Simulation summary

Ta2WAu in Cmme by r2SCAN → cell volume (16 atoms) 275.8 Å³
In₂AuSn in No. 156 by SevenNet-l3i5 (machine-learned potential) → unit-cell volume (Z = 1) 104.0 Å³
As₂Te₂O₉ in No. 9 by r2SCAN → volume of the conventional unit cell (52 atoms) 749.3 Å³
Ti₄Cr₂AlSn in No. 166 by PBE → cell volume (hexagonal axes) 376.6 Å³, number of atoms in the cell 24
CdZnHg₂Se₃Te in No. 8 by r2SCAN → unit cell volume 465.0 Å³, number of formula units Z 2, volume per atom 29.06 Å³
SnSi6C3 in Cm by PET-MAD-S 1.6 (machine-learned potential) → cell volume V 276.3 Å³, number of formula units Z 2
PtRh₂Zn in No. 65 by r2SCAN → unit-cell volume (Z = 2) 112.3 Å³
LiTiPb₂O₆ in No. 146 by r2SCAN → unit-cell volume (hexagonal axes, Z = 3) 378.0 Å³
LaBi₂O₄Te in No. 123 by r2SCAN → volume of the unit cell 160.5 Å³, number of formula units Z 1
Mo₂N in No. 166 by rev-vdW-DF2 → unit cell volume (hexagonal axes, Z = 3) 109.0 Å³
CaLa₂Zn in No. 123 by MACE-MPA-0 (machine-learned potential) → cell volume V (Z = 1) 134.3 Å³
InHf₄S₈ in No. 166 by r2SCAN → cell volume V (hexagonal axes) 932.9 Å³, number of formula units Z 3